First-principles data

1. Y2Te4O11 (C2/c, No. 15): r²SCANh static relative permittivity 21.2
2. SnNi9Hf2 (P4/mmm, No. 123): DFT (PBEsol) density of states within about 0.4 eV of the Fermi energy 0.364 states/eV per atom